Simulation summary

r2SCAN+rVV10 predicts that rhombohedral Cl1 F1 Ga3 La4 Si3 (R3m, no. 160) has a bulk modulus of 70 GPa.
r2SCAN predicts that beta′-CuZn has a bulk modulus of 136 GPa. When CuZn (Pm-3m) is measured, the bulk modulus is 116.2 GPa (298 K, adiabatic).
PBEsol gives monoclinic Cr1 V8 W1 (C2/m, no. 12) a bulk modulus of 216 GPa.
r2SCAN+U predicts that triclinic Ca1 H1 Mn3 Na1 O15 Si5 (P-1, no. 2) has a bulk modulus of 105 GPa.
r2SCAN gives Ge2B2O5 (P1) a bulk modulus of 49 GPa.
r2SCAN+rVV10 predicts that orthorhombic K1 P1 (P212121, no. 19) has a bulk modulus of 23 GPa.
r2SCAN gives tetragonal Mg4 Ti1 Zn5 (P4/mmm, no. 123) a bulk modulus of 66 GPa.
r2SCAN predicts that trigonal Au5 In2 Sb2 (P-3m1, no. 164) has a bulk modulus of 87 GPa.
PET-MAD-S 1.6 (machine-learned potential) gives monoclinic Al1 P1 Rb1 (C2/m, no. 12) a bulk modulus of 33 GPa.
r2SCAN predicts that tetragonal Mn1 Ni2 W1 (I4/mmm, no. 139) has a bulk modulus of 220 GPa.
r2SCAN predicts that tetragonal Hf4 In3 Ti1 (P4/mmm, no. 123) has a bulk modulus of 107 GPa.
r2SCAN gives orthorhombic Al3 V2 Zn3 (C222, no. 21) (remark: doubtful) a bulk modulus of 118 GPa.
r2SCAN gives tetragonal Au1 Na5 O2 Se1 (P4/mmm, no. 123) a bulk modulus of 39 GPa.
r2SCAN predicts that RbCO3 (C2/c) has a bulk modulus of 27 GPa.
r2SCAN predicts that NbMo3B4 (Amm2) has a bulk modulus of 310 GPa.
r2SCAN gives CaY2Ag3 (P4/mmm) a bulk modulus of 58 GPa.